Ar (space group Pm-3n, #223) by LDA (remark: without LO-TO splitting) => highest phonon wavenumber at q = 0 (without LO–TO splitting) 141 cm⁻¹
hcp Ru, under uniaxial strain of +3% in the [0001] direction by MACE-MPA-0 (machine-learned potential) (remark: without LO-TO splitting) => highest phonon wavenumber at q = 0 (without LO–TO splitting) 165 cm⁻¹
Ca3Ag2Al (space group Cmmm) by GGA-PBEsol (remark: without LO-TO splitting) => highest phonon wavenumber at q = 0 (without LO–TO splitting) 239 cm⁻¹
Rb2LiIrBr6 (space group P-3m1), -2.4% biaxial strain in the (11-20) plane by GGA-PBEsol (remark: without LO-TO splitting) => highest phonon wavenumber at q = 0 (without LO–TO splitting) 293 cm⁻¹